Computed values

We ran r2SCAN on Na2NiH5 in P4/nmm and found that its unit cell volume (Z = 2) is 173.6 Å³ and its volume per atom is 10.85 Å³. When tetragonal AgAuZnSiSe4 in I-4 is calculated with r2SCAN, the unit cell volume is 383.7 Å³, the number of formula units Z is 2 and the volume per atom is 23.98 Å³. We ran PET-OMAD-S (machine-learned potential) on rhombohedral Hf6NbC4N3 in R3m and found that its conventional cell volume (hexagonal axes) is 493.6 Å³ and its number of atoms in the cell is 42. We ran EAM (force field) on tetragonal Ti2Pt2Pd in P4/mbm and found that its unit cell volume is 169.2 Å³ and its number of formula units Z is 2. When hexagonal Na2OsO4 in P-62m is calculated with r²SCANh, the cell volume (Z = 3) is 244.7 Å³ and the volume per atom is 11.65 Å³. We ran r2SCAN on rhombohedral CdPb3Se2Te2 in R3m and found that its volume of the unit cell (hexagonal axes) is 728.2 Å³ and its number of formula units Z is 3. We ran r2SCAN on Ca2OS in R-3m and found that its unit cell volume (hexagonal axes, 12 atoms) is 218.3 Å³. When hexagonal CsO in P-62m is calculated with PET-OMat-S (machine-learned potential), the unit cell volume (12 atoms) is 318.6 Å³.